{"formula": "NaLuTe₂", "sg": "P6₃/mmc", "xc": "r²SCAN+SOC", "volume of the unit cell [Å³]": 249.8, "number of atoms in the cell": 8}
{"formula": "Ga₂TeF₄", "sg": "Pmma", "xc": "r²SCAN+rVV10", "volume of the unit cell (14 atoms) [Å³]": 234.6}
{"formula": "Ca₂Cu", "sg": "Pnma", "xc": "r2SCAN", "volume of the unit cell [Å³]": 367.3, "number of atoms in the cell": 12}
{"formula": "SrCaAgGe", "sg": "F-43m", "xc": "r2SCAN", "volume of the unit cell (16 atoms) [Å³]": 420.3, "volume per atom [Å³]": 26.27}
{"formula": "Sc₂HgIn", "sg": "Fm-3m", "xc": "HISS", "volume of the unit cell [Å³]": 350.7, "number of atoms in the cell": 16}
{"formula": "beta-Ge₃N₄", "sg": "P6₃/m", "xc": "PET-MAD-S 1.6 (machine-learned potential)", "volume of the unit cell [Å³]": 172.3, "number of atoms in the cell": 14}
{"formula": "In₄GaN₅", "sg": "C2/m", "xc": "PET-OMat-S (machine-learned potential)", "volume of the unit cell (20 atoms) [Å³]": 248.8}
{"formula": "LuSnO₂", "sg": "C2/m", "xc": "r2SCAN", "volume of the unit cell (Z = 2) [Å³]": 132.5}